{"compound": "Sr2MgMoO6", "space_group": "P2_1/c", "method": "DFT-r2SCAN", "ω_max [cm-1]": 821, "average phonon frequency [cm-1]": 334, "Debye temperature from the first moment of the phonon density of states [K]": 640, "largest phonon band gap [cm-1]": 71, "vibrational zero-point energy [meV atom⁻¹]": 62.1, "constant-volume specific heat capacity at 298 K [kJ/(kg K)]": 0.500}
{"compound": "BaGeTeO6", "space_group": "P312", "method": "DFT-r2SCAN", "ω_max [cm-1]": 734, "highest zone-center longitudinal optical phonon frequency [cm-1]": 734, "average phonon frequency [cm-1]": 385, "Debye temperature from the first moment of the phonon density of states [K]": 739, "largest phonon band gap [cm-1]": 49, "vibrational zero-point energy [meV atom⁻¹]": 71.7}
{"compound": "CaAlSiN3", "space_group": "P2_1", "method": "DFT-r2SCAN", "ω_max [cm-1]": 1025, "highest zone-center longitudinal optical phonon frequency [cm-1]": 1025, "average phonon frequency [cm-1]": 494, "Debye temperature from the first moment of the phonon density of states [K]": 948, "largest phonon band gap [cm-1]": 45, "vibrational zero-point energy [meV atom⁻¹]": 91.9}
{"compound": "BaTeSe", "space_group": "Cc", "method": "r2SCAN+rVV10", "ω_max [cm-1]": 206, "highest zone-center longitudinal optical phonon frequency [cm-1]": 180, "average phonon frequency [cm-1]": 92, "Debye temperature from the first moment of the phonon density of states [K]": 176, "largest phonon band gap [cm-1]": 38, "vibrational zero-point energy [meV atom⁻¹]": 17.1}
{"compound": "Ag2Ni3F8", "space_group": "C2/m", "method": "r2SCAN+U", "ω_max [cm-1]": 484, "highest zone-center longitudinal optical phonon frequency [cm-1]": 482, "average phonon frequency [cm-1]": 248, "Debye temperature from the first moment of the phonon density of states [K]": 476, "largest phonon band gap [cm-1]": 0, "vibrational zero-point energy [meV atom⁻¹]": 46.1}
{"compound": "γ-eucryptite (LiAlSiO4)", "method": "DFT-r2SCAN", "ω_max [cm-1]": 1146, "highest zone-center longitudinal optical phonon frequency [cm-1]": 1146, "average phonon frequency [cm-1]": 507, "Debye temperature from the first moment of the phonon density of states [K]": 973, "largest phonon band gap [cm-1]": 120, "vibrational zero-point energy [meV atom⁻¹]": 94.3}
{"compound": "C4H10CdCl4F6N2", "space_group": "C2/c", "method": "r2SCAN+rVV10", "ω_max [cm-1]": 3217, "highest zone-center longitudinal optical phonon frequency [cm-1]": 3217, "average phonon frequency [cm-1]": 940, "Debye temperature from the first moment of the phonon density of states [K]": 1804, "largest phonon band gap [cm-1]": 1408, "vibrational zero-point energy [meV atom⁻¹]": 174.9}
{"compound": "SrMgBiF", "space_group": "P4/nmm", "method": "r2SCAN+rVV10", "ω_max [cm-1]": 319, "highest zone-center longitudinal optical phonon frequency [cm-1]": 319, "average phonon frequency [cm-1]": 157, "Debye temperature from the first moment of the phonon density of states [K]": 301, "largest phonon band gap [cm-1]": 9, "vibrational zero-point energy [meV atom⁻¹]": 29.1}
{"compound": "Ti2Ni2GeSb", "space_group": "I-42d", "method": "DFT-r2SCAN", "ω_max [cm-1]": 294, "average phonon frequency [cm-1]": 195, "Debye temperature from the first moment of the phonon density of states [K]": 374, "largest phonon band gap [cm-1]": 0, "vibrational zero-point energy [meV atom⁻¹]": 36.3, "constant-volume specific heat capacity at 298 K [kJ/(kg K)]": 0.339}
{"compound": "Ca5Pt2", "space_group": "C2/c", "method": "DFT-r2SCAN", "ω_max [cm-1]": 233, "average phonon frequency [cm-1]": 127, "Debye temperature from the first moment of the phonon density of states [K]": 243, "largest phonon band gap [cm-1]": 0, "vibrational zero-point energy [meV atom⁻¹]": 23.6, "constant-volume specific heat capacity at 298 K [kJ/(kg K)]": 0.285}
{"compound": "antifluorite K2Se", "space_group": "Fm-3m", "method": "r2SCAN+rVV10", "ω_max [cm-1]": 173, "highest zone-center longitudinal optical phonon frequency [cm-1]": 173, "average phonon frequency [cm-1]": 106, "Debye temperature from the first moment of the phonon density of states [K]": 204, "largest phonon band gap [cm-1]": 0, "vibrational zero-point energy [meV atom⁻¹]": 19.7}
{"compound": "FeSnSbO6", "space_group": "P4_2nm", "method": "r2SCAN+U", "ω_max [cm-1]": 776, "average phonon frequency [cm-1]": 392, "Debye temperature from the first moment of the phonon density of states [K]": 751, "largest phonon band gap [cm-1]": 35, "vibrational zero-point energy [meV atom⁻¹]": 72.8, "constant-volume specific heat capacity at 298 K [kJ/(kg K)]": 0.420}
{"compound": "double perovskite Sr2InTaO6", "method": "DFT-r2SCAN", "ω_max [cm-1]": 813, "average phonon frequency [cm-1]": 305, "Debye temperature from the first moment of the phonon density of states [K]": 586, "largest phonon band gap [cm-1]": 99, "vibrational zero-point energy [meV atom⁻¹]": 56.8, "constant-volume specific heat capacity at 298 K [kJ/(kg K)]": 0.357}
{"compound": "RbLaO2", "space_group": "R-3m", "method": "DFT-r2SCAN", "ω_max [cm-1]": 476, "highest zone-center longitudinal optical phonon frequency [cm-1]": 474, "average phonon frequency [cm-1]": 201, "Debye temperature from the first moment of the phonon density of states [K]": 385, "largest phonon band gap [cm-1]": 0, "vibrational zero-point energy [meV atom⁻¹]": 37.3}
{"compound": "MnGaSn", "space_group": "I4/mmm", "method": "DFT-r2SCAN", "ω_max [cm-1]": 238, "average phonon frequency [cm-1]": 135, "Debye temperature from the first moment of the phonon density of states [K]": 259, "largest phonon band gap [cm-1]": 0, "vibrational zero-point energy [meV atom⁻¹]": 25.1, "constant-volume specific heat capacity at 298 K [kJ/(kg K)]": 0.295}
{"compound": "NiSb2", "space_group": "Pnnm", "method": "DFT-r2SCAN", "ω_max [cm-1]": 239, "average phonon frequency [cm-1]": 150, "Debye temperature from the first moment of the phonon density of states [K]": 288, "largest phonon band gap [cm-1]": 33, "vibrational zero-point energy [meV atom⁻¹]": 27.9, "constant-volume specific heat capacity at 298 K [kJ/(kg K)]": 0.236}
{"compound": "LaIrP", "space_group": "I4_1md", "method": "DFT-r2SCAN", "ω_max [cm-1]": 334, "average phonon frequency [cm-1]": 152, "Debye temperature from the first moment of the phonon density of states [K]": 292, "largest phonon band gap [cm-1]": 79, "vibrational zero-point energy [meV atom⁻¹]": 28.4, "constant-volume specific heat capacity at 298 K [kJ/(kg K)]": 0.195}
{"compound": "NiSnO3", "space_group": "R3c", "method": "r2SCAN+U", "ω_max [cm-1]": 691, "average phonon frequency [cm-1]": 365, "Debye temperature from the first moment of the phonon density of states [K]": 699, "largest phonon band gap [cm-1]": 26, "vibrational zero-point energy [meV atom⁻¹]": 67.8, "constant-volume specific heat capacity at 298 K [kJ/(kg K)]": 0.421}
{"compound": "Bi2CrO6", "space_group": "Aea2", "method": "DFT-r2SCAN", "ω_max [cm-1]": 993, "highest zone-center longitudinal optical phonon frequency [cm-1]": 993, "average phonon frequency [cm-1]": 325, "Debye temperature from the first moment of the phonon density of states [K]": 623, "largest phonon band gap [cm-1]": 275, "vibrational zero-point energy [meV atom⁻¹]": 60.4}
{"compound": "InSb2Se", "space_group": "C2/m", "method": "r2SCAN+rVV10", "remark": "has imaginary modes; may be too low, without LO-TO splitting", "ω_max [cm-1]": 202}
{"compound": "Cu4PtO5", "space_group": "P2/m", "method": "DFT-r2SCAN", "ω_max [cm-1]": 661, "average phonon frequency [cm-1]": 336, "Debye temperature from the first moment of the phonon density of states [K]": 646, "largest phonon band gap [cm-1]": 0, "vibrational zero-point energy [meV atom⁻¹]": 62.6, "constant-volume specific heat capacity at 298 K [kJ/(kg K)]": 0.369}
{"compound": "Bi2Ta3S6", "space_group": "P6_3/mcm", "method": "DFT-r2SCAN", "ω_max [cm-1]": 399, "average phonon frequency [cm-1]": 221, "Debye temperature from the first moment of the phonon density of states [K]": 424, "largest phonon band gap [cm-1]": 109, "vibrational zero-point energy [meV atom⁻¹]": 41.1, "constant-volume specific heat capacity at 298 K [kJ/(kg K)]": 0.212}
{"compound": "Al4CON2", "space_group": "I-42m", "method": "DFT-r2SCAN", "ω_max [cm-1]": 945, "highest zone-center longitudinal optical phonon frequency [cm-1]": 945, "average phonon frequency [cm-1]": 504, "Debye temperature from the first moment of the phonon density of states [K]": 967, "largest phonon band gap [cm-1]": 42, "vibrational zero-point energy [meV atom⁻¹]": 93.8}
{"compound": "TlTmSe2", "space_group": "R-3m", "method": "r2SCAN+rVV10", "ω_max [cm-1]": 202, "highest zone-center longitudinal optical phonon frequency [cm-1]": 202, "average phonon frequency [cm-1]": 103, "Debye temperature from the first moment of the phonon density of states [K]": 198, "largest phonon band gap [cm-1]": 8, "vibrational zero-point energy [meV atom⁻¹]": 19.2}
{"compound": "Li4(O2)3", "space_group": "Cc", "method": "DFT-r2SCAN", "remark": "has imaginary modes; may be too low, without LO-TO splitting", "ω_max [cm-1]": 1188}
{"compound": "Mg2SnVO6", "space_group": "P1", "method": "r2SCAN+U", "ω_max [cm-1]": 783, "highest zone-center longitudinal optical phonon frequency [cm-1]": 783, "average phonon frequency [cm-1]": 390, "Debye temperature from the first moment of the phonon density of states [K]": 749, "largest phonon band gap [cm-1]": 54, "vibrational zero-point energy [meV atom⁻¹]": 72.6}
{"compound": "MgZnCoF6", "space_group": "P-31c", "method": "r2SCAN+U", "ω_max [cm-1]": 535, "highest zone-center longitudinal optical phonon frequency [cm-1]": 535, "average phonon frequency [cm-1]": 283, "Debye temperature from the first moment of the phonon density of states [K]": 543, "largest phonon band gap [cm-1]": 0, "vibrational zero-point energy [meV atom⁻¹]": 52.6}
{"compound": "CuIn2S4", "space_group": "I-4", "method": "DFT-r2SCAN", "ω_max [cm-1]": 318, "average phonon frequency [cm-1]": 186, "Debye temperature from the first moment of the phonon density of states [K]": 357, "largest phonon band gap [cm-1]": 87, "vibrational zero-point energy [meV atom⁻¹]": 34.6, "constant-volume specific heat capacity at 298 K [kJ/(kg K)]": 0.381}
{"compound": "Na2ZnGe2Se6", "space_group": "I4/mcm", "method": "r2SCAN+rVV10", "ω_max [cm-1]": 318, "average phonon frequency [cm-1]": 146, "Debye temperature from the first moment of the phonon density of states [K]": 279, "largest phonon band gap [cm-1]": 39, "vibrational zero-point energy [meV atom⁻¹]": 27.1, "constant-volume specific heat capacity at 298 K [kJ/(kg K)]": 0.356}
{"compound": "Sr2Bi2O5", "space_group": "Pnma", "method": "DFT-r2SCAN", "ω_max [cm-1]": 668, "highest zone-center longitudinal optical phonon frequency [cm-1]": 668, "average phonon frequency [cm-1]": 254, "Debye temperature from the first moment of the phonon density of states [K]": 488, "largest phonon band gap [cm-1]": 123, "vibrational zero-point energy [meV atom⁻¹]": 47.3}
{"compound": "Ca2MgAsN", "space_group": "P4/mmm", "method": "DFT-r2SCAN", "remark": "has imaginary modes; may be too low, without LO-TO splitting", "ω_max [cm-1]": 550}
{"compound": "Hg2ZnTe3", "space_group": "Cc", "method": "r2SCAN+rVV10", "remark": "may be too low, without LO-TO splitting", "ω_max [cm-1]": 181}